r2SCAN+rVV10 run on Cr2SnTe4 (#227) finished: calculated Eg (with SOC) = 0.00 eV